Ca$_{2}$Au$_{4}$Zn$_{3}$ (space group Cmce) by r²SCAN => V$_{zz}$ at the Ca nucleus 0.87 ×10²¹ V/m², (V$_{xx}$ − V$_{yy}$)/V$_{zz}$ at the Ca site 0.10, unsigned quadrupole coupling constant (QCC) of Ca 0.862 MHz, highest-frequency Ca NQR line 0.185 MHz
Ca3Zn2Ge3 (space group Cmcm) by r²SCAN => calcium 3d density of states at the Fermi energy per eV per calcium atom 0.083, zinc 3d density of states at the Fermi energy per eV per zinc atom 0.003, germanium 4s density of states at the Fermi energy per eV per germanium atom 0.013, germanium 4p density of states at the Fermi energy per eV per germanium atom 0.060